First-principles data

r²SCAN predicts that triclinic Be<sub>8</sub>Na<sub>5</sub>RbO<sub>11</sub> [P-1] has a phonon contribution to the Helmholtz free energy (T = 50 K) of 87 meV per atom, a phonon contribution to the Helmholtz free energy (T = 100 K) of 86 meV per atom, a phonon contribution to the Helmholtz free energy (T = 200 K) of 78 meV per atom, a phonon contribution to the Helmholtz free energy (T = 298 K) of 64 meV per atom, a phonon contribution to the Helmholtz free energy (T = 600 K) of -11 meV per atom and a phonon contribution to the Helmholtz free energy (T = 1000 K) of -162 meV per atom.

r²SCAN gives triclinic Er<sub>2</sub>(C<sub>2</sub>O<sub>4</sub>)(HPO<sub>3</sub>)<sub>2</sub>·4H<sub>2</sub>O [P-1] a phonon contribution to the Helmholtz free energy (T = 50 K) of 163 meV per atom, a phonon contribution to the Helmholtz free energy (T = 100 K) of 161 meV per atom, a phonon contribution to the Helmholtz free energy (T = 200 K) of 154 meV per atom, a phonon contribution to the Helmholtz free energy (T = 298 K) of 141 meV per atom, a phonon contribution to the Helmholtz free energy (T = 600 K) of 76 meV per atom and a phonon contribution to the Helmholtz free energy (T = 1000 K) of -55 meV per atom.